Computed values

According to r²SCAN+U, YMn2PaO8 (C2, no. 5) has an other spins edge below the valence band top of 0.25 eV and an other spins edge above the conduction band bottom of 1.18 eV.
At the r²SCAN+U level, NiTiO3 (P1) shows an other spins edge below the valence band top of 0.25 eV and an other spins edge above the conduction band bottom of 0.06 eV.
According to r2SCAN, CoCr2SeS3 (Imm2, no. 44) has an other spins edge below the valence band top of 0.03 eV and an other spins edge above the conduction band bottom of 0.46 eV.
At the r²SCAN+U level, Cs2PbCo3F12 (P-1, no. 2) shows an other spins edge below the valence band top of 0.68 eV and an other spins edge above the conduction band bottom of 0.02 eV.
At the r²SCAN+U+rVV10 level, Ge3VCl9 (Cc, no. 9) shows an other spins edge below the valence band top of 0.36 eV and an other spins edge above the conduction band bottom of 1.23 eV.
According to r²SCAN+U, TlPuSn2I8 (P2/m, no. 10) has an other spins edge below the valence band top of 0.09 eV and an other spins edge above the conduction band bottom of 1.13 eV.
According to r2SCAN, GaCr5Se8 (C2/m, no. 12) has an other spins edge below the valence band top of 0.34 eV and an other spins edge above the conduction band bottom of 0.52 eV.
According to r²SCAN+U, Sr3Cr2O8 (C2, no. 5) has an other spins edge below the valence band top of 2.29 eV and an other spins edge above the conduction band bottom of 0.88 eV.
According to r2SCAN, Ce3CuSnS7 (P63, no. 173) has an other spins edge below the valence band top of 0.95 eV and an other spins edge above the conduction band bottom of 0.26 eV.
At the r²SCAN+rVV10 level, CsKEu2Bi2 (P4mm, no. 99) shows an other spins edge below the valence band top of 0.91 eV and an other spins edge above the conduction band bottom of 0.10 eV.
According to r²SCAN+U, Fe3Cr2Sb(PO4)6 (P1, no. 1) has an other spins edge below the valence band top of 0.43 eV and an other spins edge above the conduction band bottom of 0.16 eV.
At the r²SCAN+U level, Mn13Fe3O32 (C2/m, no. 12) shows an other spins edge below the valence band top of 0.17 eV and an other spins edge above the conduction band bottom of 0.22 eV.
According to r²SCAN+U, Ca2MnPuO6 (R-3) has an other spins edge below the valence band top of 1.34 eV and an other spins edge above the conduction band bottom of 1.09 eV.
At the r²SCAN+rVV10 level, La10Os2I15 (P-1) shows an other spins edge below the valence band top of 0.03 eV and an other spins edge above the conduction band bottom of 0.01 eV.
According to r²SCAN+rVV10, Ag(AsF6)2 (P-1, no. 2) has an other spins edge below the valence band top of 0.18 eV and an other spins edge above the conduction band bottom of 3.82 eV.
According to r²SCAN+U, YPuO4 (P4/mmm, no. 123) has an other spins edge below the valence band top of 0.08 eV and an other spins edge above the conduction band bottom of 1.26 eV.
At the r²SCAN+U level, CaCdUF8 (I-4m2, no. 119) shows an other spins edge below the valence band top of 3.07 eV and an other spins edge above the conduction band bottom of 1.07 eV.
According to r²SCAN+U, Ce(OH)2Cl (P21/m, no. 11) has an other spins edge below the valence band top of 2.48 eV and an other spins edge above the conduction band bottom of 0.76 eV.
According to r²SCAN+U, Tl2UBr2Cl4 (C2/m, no. 12) has an other spins edge below the valence band top of 0.96 eV and an other spins edge above the conduction band bottom of 0.95 eV.
At the r²SCAN+rVV10 level, C3H15Cl3MnNO3P (P21) shows an other spins edge below the valence band top of 1.91 eV and an other spins edge above the conduction band bottom of 0.06 eV.
At the r2SCAN level, Na3NbF7 (Cm, no. 8) shows an other spins edge below the valence band top of 4.81 eV and an other spins edge above the conduction band bottom of 0.55 eV.
At the r2SCAN level, AlMo4Te4Se4 (F-43m, no. 216) shows an other spins edge below the valence band top of 0.00 eV and an other spins edge above the conduction band bottom of 0.82 eV.
According to r2SCAN, Ba5AlRh2O11 (Pnma) has an other spins edge below the valence band top of 0.36 eV and an other spins edge above the conduction band bottom of 2.21 eV.
At the r²SCAN+U level, Fe3O2F4 (C2/m) shows an other spins edge below the valence band top of 1.22 eV and an other spins edge above the conduction band bottom of 0.09 eV.